{"formula": "Ag2SnGeS4", "sg": "Pmn21", "case": "electrons", "xc": "r2SCAN+SOC", "Seebeck coefficient at 900 K (doping 1e+18 per cm³) [μV/K]": -760, "Seebeck coefficient at 900 K (doping 1e+19 per cm³) [μV/K]": -562, "Seebeck coefficient at 900 K (doping 1e+20 per cm³) [μV/K]": -364, "Seebeck coefficient at 900 K (doping 1e+21 per cm³) [μV/K]": -171}
{"formula": "rubidium hexafluorobismuthate", "sg": "R-3", "case": "electrons", "xc": "HSE06+SOC", "Seebeck coefficient at 900 K (doping 1e+18 per cm³) [μV/K]": -656, "Seebeck coefficient at 900 K (doping 1e+19 per cm³) [μV/K]": -458, "Seebeck coefficient at 900 K (doping 1e+20 per cm³) [μV/K]": -264, "Seebeck coefficient at 900 K (doping 1e+21 per cm³) [μV/K]": -94}
{"formula": "HgZnTe2", "sg": "I-42d", "case": "holes", "xc": "HSE06+SOC", "Seebeck coefficient at 900 K (doping 1e+18 per cm³) [μV/K]": 540, "Seebeck coefficient at 900 K (doping 1e+19 per cm³) [μV/K]": 395, "Seebeck coefficient at 900 K (doping 1e+20 per cm³) [μV/K]": 208, "Seebeck coefficient at 900 K (doping 1e+21 per cm³) [μV/K]": 78}
{"formula": "vaterite-type yttrium borate", "sg": "C2/c", "case": "electrons", "xc": "r2SCAN+SOC", "Seebeck coefficient at 900 K (doping 1e+18 per cm³) [μV/K]": -784, "Seebeck coefficient at 900 K (doping 1e+19 per cm³) [μV/K]": -585, "Seebeck coefficient at 900 K (doping 1e+20 per cm³) [μV/K]": -388, "Seebeck coefficient at 900 K (doping 1e+21 per cm³) [μV/K]": -196}
{"formula": "CaHfGeO5", "sg": "C2/c", "case": "holes", "xc": "r2SCAN+SOC", "Seebeck coefficient at 900 K (doping 1e+18 per cm³) [μV/K]": 803, "Seebeck coefficient at 900 K (doping 1e+19 per cm³) [μV/K]": 605, "Seebeck coefficient at 900 K (doping 1e+20 per cm³) [μV/K]": 407, "Seebeck coefficient at 900 K (doping 1e+21 per cm³) [μV/K]": 210}
{"formula": "Sr3SnSe4", "sg": "P4/mmm", "case": "holes", "xc": "r2SCAN+SOC", "remark": "The undoped crystal's own electrons and holes change the coefficient by 10 μV/K or more up to 10¹⁸ per cm³ at 900 K, and the second set's often at heavier doping and lower temperature too. Those values hang on the gap, and on giving electrons and holes the same relaxation time. r2SCAN usually makes a gap too narrow. HSE06 gives these bands a gap of 0.96 eV", "Seebeck coefficient at 900 K (doping 1e+18 per cm³) [μV/K]": 352, "Seebeck coefficient at 900 K (doping 1e+19 per cm³) [μV/K]": 318, "Seebeck coefficient at 900 K (doping 1e+20 per cm³) [μV/K]": 134}
{"formula": "beryllium selenide", "sg": "P42/mnm", "case": "holes", "xc": "r2SCAN+SOC", "Seebeck coefficient at 900 K (doping 1e+18 per cm³) [μV/K]": 674, "Seebeck coefficient at 900 K (doping 1e+19 per cm³) [μV/K]": 477, "Seebeck coefficient at 900 K (doping 1e+20 per cm³) [μV/K]": 284, "Seebeck coefficient at 900 K (doping 1e+21 per cm³) [μV/K]": 125}
{"formula": "YPSe4", "sg": "P-1", "case": "electrons", "xc": "r2SCAN+SOC", "Seebeck coefficient at 900 K (doping 1e+18 per cm³) [μV/K]": -672, "Seebeck coefficient at 900 K (doping 1e+19 per cm³) [μV/K]": -475, "Seebeck coefficient at 900 K (doping 1e+20 per cm³) [μV/K]": -280, "Seebeck coefficient at 900 K (doping 1e+21 per cm³) [μV/K]": -108}
{"formula": "Cs3IO5", "sg": "Cmcm", "case": "electrons", "xc": "r2SCAN+SOC", "Seebeck coefficient at 900 K (doping 1e+18 per cm³) [μV/K]": -589, "Seebeck coefficient at 900 K (doping 1e+19 per cm³) [μV/K]": -392, "Seebeck coefficient at 900 K (doping 1e+20 per cm³) [μV/K]": -205, "Seebeck coefficient at 900 K (doping 1e+21 per cm³) [μV/K]": -75}
{"formula": "Ca2Bi2O2S3", "sg": "C2/m", "case": "holes", "xc": "r2SCAN+SOC", "Seebeck coefficient at 900 K (doping 1e+18 per cm³) [μV/K]": 651, "Seebeck coefficient at 900 K (doping 1e+19 per cm³) [μV/K]": 454, "Seebeck coefficient at 900 K (doping 1e+20 per cm³) [μV/K]": 262, "Seebeck coefficient at 900 K (doping 1e+21 per cm³) [μV/K]": 112}
{"formula": "zinc telluride", "sg": "P6422", "case": "electrons", "xc": "HSE06+SOC", "Seebeck coefficient at 900 K (doping 1e+18 per cm³) [μV/K]": -540, "Seebeck coefficient at 900 K (doping 1e+19 per cm³) [μV/K]": -346, "Seebeck coefficient at 900 K (doping 1e+20 per cm³) [μV/K]": -177}
{"formula": "Sr3AlO4F", "sg": "I4/mcm", "case": "holes", "xc": "r2SCAN+SOC", "Seebeck coefficient at 900 K (doping 1e+18 per cm³) [μV/K]": 799, "Seebeck coefficient at 900 K (doping 1e+19 per cm³) [μV/K]": 600, "Seebeck coefficient at 900 K (doping 1e+20 per cm³) [μV/K]": 402, "Seebeck coefficient at 900 K (doping 1e+21 per cm³) [μV/K]": 204}
{"formula": "yttrium dititanate", "sg": "Cmc21", "case": "holes", "xc": "r2SCAN+SOC", "remark": "The holes are so heavy that they may hop rather than move in bands, which the calculation assumes", "Seebeck coefficient at 900 K (doping 1e+18 per cm³) [μV/K]": 864, "Seebeck coefficient at 900 K (doping 1e+19 per cm³) [μV/K]": 666, "Seebeck coefficient at 900 K (doping 1e+20 per cm³) [μV/K]": 467, "Seebeck coefficient at 900 K (doping 1e+21 per cm³) [μV/K]": 269}
{"formula": "Zn2GeSiN4", "sg": "I-42m", "case": "holes", "xc": "HSE06+SOC", "Seebeck coefficient at 900 K (doping 1e+18 per cm³) [μV/K]": 802, "Seebeck coefficient at 900 K (doping 1e+19 per cm³) [μV/K]": 603, "Seebeck coefficient at 900 K (doping 1e+20 per cm³) [μV/K]": 406, "Seebeck coefficient at 900 K (doping 1e+21 per cm³) [μV/K]": 214}
{"formula": "iridium triarsenide", "sg": "Im-3", "case": "electrons", "xc": "r2SCAN+SOC", "remark": "The undoped crystal's own electrons and holes change the coefficient by 10 μV/K or more up to 10¹⁹ per cm³ at 600 K and up to 10¹⁹ at 900 K, and the second set's often at heavier doping and lower temperature too. Those values, of which some even have their sign reversed, hang on the gap, and on giving electrons and holes the same relaxation time. r2SCAN usually makes a gap too narrow. HSE06 gives these bands a gap of 0.78 eV", "Seebeck coefficient at 900 K (doping 1e+18 per cm³) [μV/K]": 145, "Seebeck coefficient at 900 K (doping 1e+19 per cm³) [μV/K]": -148, "Seebeck coefficient at 900 K (doping 1e+20 per cm³) [μV/K]": -366, "Seebeck coefficient at 900 K (doping 1e+21 per cm³) [μV/K]": -183}
{"formula": "LiSr3SbO6", "sg": "R-3c", "case": "electrons", "xc": "HSE06+SOC", "Seebeck coefficient at 900 K (doping 1e+18 per cm³) [μV/K]": -523, "Seebeck coefficient at 900 K (doping 1e+19 per cm³) [μV/K]": -326, "Seebeck coefficient at 900 K (doping 1e+20 per cm³) [μV/K]": -147}